Q: What does HSE give for silicon incorporated on the gallium sublattice in Al2GaAs3 in Cc, monoclinic?
A: The trap level Et − Ev (+/0) is 2.04 eV, the trap depth Ec − Et (+/0) is 0.04 eV, the trap level Et − Ev (0/-) is 2.05 eV and the trap depth Ec − Et (0/-) is 0.03 eV.

Q: What does HSE give for a germanium vacancy in BaGe4O9 (barium tetragermanate) in P321, trigonal (Wyckoff site 6g, x = 0.15, y = 0.66, z = 0.59)?
A: The trap level Et − Ev (+/0) is 2.11 eV, the trap depth Ec − Et (+/0) is 3.09 eV, the trap level Et − Ev (0/2-) is 3.04 eV and the trap depth Ec − Et (0/2-) is 2.16 eV.

Q: What does r²SCAN with HSE06 band edges give for Er on Hf's site in Er2HfS5 in Pnma (remark: further charges may be stable; 4f levels left out)?
A: The trap level Et − Ev (0/-) is 0.06 eV and the trap depth Ec − Et (0/-) is 2.02 eV.

Task: estimate the HSE result for Ca vacancy in Ca2MgO3 in P-3m1.
Answer: trap level Et − Ev (-/2-) 0.94 eV and trap depth Ec − Et (-/2-) 4.79 eV

Task: estimate the HSE result for a neodymium vacancy in NdPS in Pnma, orthorhombic (Wyckoff position 4c at (0.02, 0.25, 0.15)) (remark: further charges may be stable; 4f levels left out).
Answer: trap level Et − Ev (-/2-) 0.74 eV and trap depth Ec − Et (-/2-) 0.02 eV

Q: What does HSE give for a nitrogen vacancy in GaMg2PN4 in Pmn2_1, orthorhombic (Wyckoff position 4b at (0.22, 0.81, 0.09)) (remark: further charges may be stable)?
A: The trap level Et − Ev (3+/2+) is 0.51 eV, the trap depth Ec − Et (3+/2+) is 3.54 eV, the trap level Et − Ev (2+/+) is 0.57 eV, the trap depth Ec − Et (2+/+) is 3.48 eV, the trap level Et − Ev (+/0) is 2.34 eV and the trap depth Ec − Et (+/0) is 1.70 eV.

Task: estimate the r²SCAN+rVV10 with HSE06 band edges result for oxygen incorporated on the arsenic sublattice in ordered CdGe0.5Si0.5As2 in I-4, tetragonal.
Answer: trap level Et − Ev (+/0) 0.26 eV, trap depth Ec − Et (+/0) 0.75 eV, trap level Et − Ev (0/-) 0.39 eV and trap depth Ec − Et (0/-) 0.62 eV

Q: What does r²SCAN with HSE06 band edges give for the silver interstitial in anatase titanium(IV) oxide in I4_1/amd, tetragonal (remark: further charges may be stable)?
A: The trap level Et − Ev (3+/2+) is 1.68 eV, the trap depth Ec − Et (3+/2+) is 1.96 eV, the trap level Et − Ev (2+/+) is 1.95 eV and the trap depth Ec − Et (2+/+) is 1.69 eV.

Q: What does r²SCAN with HSE06 band edges give for a silicon vacancy in andalusite (Al2SiO5) (remark: further charges may be stable)?
A: The trap level Et − Ev (-/2-) is 3.50 eV, the trap depth Ec − Et (-/2-) is 3.33 eV, the trap level Et − Ev (2-/3-) is 4.02 eV, the trap depth Ec − Et (2-/3-) is 2.81 eV, the trap level Et − Ev (3-/4-) is 4.97 eV and the trap depth Ec − Et (3-/4-) is 1.85 eV.

Task: estimate the r²SCAN result for Hf on Si's site next to a vacancy of Si in β-Si3N4 in P63/m (remark: the host may rearrange around Hf_Si–v_Si(-1); the host may rearrange around Hf_Si–v_Si(-2); Hf_Si–v_Si can rearrange into a lower defect).
Answer: trap level Et − Ev (-/2-) 1.15 eV

Q: What does r²SCAN with HSE06 band edges give for oxygen on the silicon site in Ca3SiO in Imma, orthorhombic (remark: further charges may be stable)?
A: The trap level Et − Ev (+/0) is 0.33 eV and the trap depth Ec − Et (+/0) is 0.26 eV.

Task: estimate the HSE result for Be vacancy in BeAl2SiN4 in I-42m.
Answer: trap level Et − Ev (-/2-) 2.16 eV and trap depth Ec − Et (-/2-) 2.53 eV

Q: What does r²SCAN with HSE06 band edges give for the hydrogen interstitial in xenotime yttrium(III) phosphate in I4_1/amd, tetragonal?
A: The trap level Et − Ev (+/-) is 4.78 eV and the trap depth Ec − Et (+/-) is 3.05 eV.

Task: estimate the HSE result for the arsenic interstitial in bixbyite diindium trioxide in Ia-3, cubic.
Answer: trap level Et − Ev (+/0) 2.57 eV and trap depth Ec − Et (+/0) 0.03 eV

Task: estimate the r²SCAN+rVV10 with HSE06 band edges result for gallium on the bismuth site in GaBi3S6 in Cmc2_1, orthorhombic (Wyckoff position 8b at (0.19, 0.4, 0.07)).
Answer: trap level Et − Ev (4+/2+) 0.58 eV, trap depth Ec − Et (4+/2+) 1.56 eV, trap level Et − Ev (2+/0) 1.43 eV, trap depth Ec − Et (2+/0) 0.72 eV, trap level Et − Ev (0/2-) 1.80 eV and trap depth Ec − Et (0/2-) 0.34 eV

Task: estimate the r²SCAN with HSE06 band edges result for the hydrogen interstitial in ordered Ga0.75Al0.25N in P-43m, cubic.
Answer: trap level Et − Ev (+/-) 2.80 eV and trap depth Ec − Et (+/-) 0.83 eV